Simulation summary

Compound  Space group  Method  Remark  Result
SrMgH₄  #36  r2SCAN meta-GGA  -  unit cell volume (Z = 4) 297.4 Å³
Ti₄AuHgC₂  #187  DFT (PBEsol)  -  unit cell volume (Z = 1) 111.5 Å³; volume per atom 13.94 Å³
C₄H₁₂I₄N₂  #2  r2SCAN meta-GGA  -  unit cell volume 333.2 Å³; number of formula units Z 1
Ga₂AlP₂As  #156  PET-OMat-S (machine-learned potential)  -  unit cell volume 130.6 Å³; number of formula units Z 1
SnSe₂O₆  #205  SevenNet-l3i5 (machine-learned potential)  -  unit cell volume (36 atoms) 601.4 Å³
SiGe  #166  DFT (PBEsol)  -  unit cell volume (hexagonal axes) 255.2 Å³; number of formula units Z 6; volume per atom 21.27 Å³
Co₂Pd  #139  DFT (PBE)  -  unit cell volume (6 atoms) 75.30 Å³
germanous oxide  #198  PET-OMat-S (machine-learned potential)  -  unit cell volume (8 atoms) 121.0 Å³
vanadium diphosphide  #191  HSE06 hybrid DFT  -  unit cell volume (Z = 1) 37.98 Å³; volume per atom 12.66 Å³
Mn₂AlPt  #123  OFR2  not the ground state  unit cell volume 55.66 Å³; number of atoms in the cell 4
La₂OSe₂  #72  r2SCAN+D3(BJ)-ATM  -  unit cell volume 484.3 Å³; number of formula units Z 4; volume per atom 24.21 Å³
Ga₂AlPN₂  #156  PET-OMat-S (machine-learned potential)  -  unit cell volume (6 atoms) 85.85 Å³
TiNiPt₃  #8  DFT (PBEsol)  -  unit cell volume 141.0 Å³; number of formula units Z 2
Th₂AlH₄  #140  r2SCAN+rVV10  -  unit cell volume 376.6 Å³; number of atoms in the cell 28
C₅H₈N₄O₄  #9  SevenNet-0+D3(BJ) (machine-learned potential)  -  unit cell volume 758.5 Å³; number of atoms in the cell 84; volume per atom 9.030 Å³
SnSi₂O₆  #21  PET-OMat-S+D3(BJ) (machine-learned potential)  -  unit cell volume 292.1 Å³; number of formula units Z 2
Sc₂TiO₅  #62  HSE06 hybrid DFT  -  unit cell volume (32 atoms) 354.9 Å³
NaLiSiB₃  #166  r2SCAN meta-GGA  -  unit cell volume (hexagonal axes) 499.7 Å³; number of atoms in the cell 36
SnIrSe  #14  r2SCAN meta-GGA  -  unit cell volume (Z = 4) 244.6 Å³; volume per atom 20.38 Å³
hafnium(IV) sulfide  #12  DFT (PBEsol)  -  unit cell volume (18 atoms) 390.1 Å³; volume per atom 21.67 Å³
Ag₃Cu₂  #139  MACE-MPA-0 (machine-learned potential)  -  unit cell volume (Z = 2) 156.4 Å³
V₂Ru₃Zn  #123  r2SCAN meta-GGA  -  unit cell volume (Z = 1) 80.16 Å³
Cu2CoBr5  Cm  r2SCAN+U+rVV10  -  unit cell volume (16 atoms) 460.2 Å³
Ti₄Cr₂Ge₅  #72  r2SCAN meta-GGA  -  unit cell volume 665.7 Å³; number of atoms in the cell 44
ordered Sn₀.₅Ge₀.₅S₂  #65  DFT (PBE)  -  unit cell volume 268.6 Å³; number of atoms in the cell 12
B₇N₄P₃  #160  PET-MAD-S 1.6 (machine-learned potential)  -  unit cell volume (hexagonal axes) 349.0 Å³; number of atoms in the cell 42; volume per atom 8.310 Å³
Mg₅S₄Te  #119  HISS  -  unit cell volume 488.7 Å³; number of formula units Z 2; volume per atom 24.43 Å³
titanium orthosilicate  #119  r2SCAN meta-GGA  -  unit cell volume 246.3 Å³; number of formula units Z 2; volume per atom 20.52 Å³
Hg4Te2SeS  Cm  DFT (PBEsol)  -  unit cell volume 540.9 Å³; number of atoms in the cell 16
B2 ScCu  Pm-3m  DFT-LDA  -  unit cell volume 31.91 Å³; number of formula units Z 1
Si(SO₄)₂  #15  r2SCAN+rVV10  -  unit cell volume 548.7 Å³; number of atoms in the cell 44
WMoS₂Se₂  #187  GFN1-xTB (tight binding)  doubtful: it relaxed to a cell whose proportions differ from the given one's by over 8%  unit cell volume 109.0 Å³; number of formula units Z 1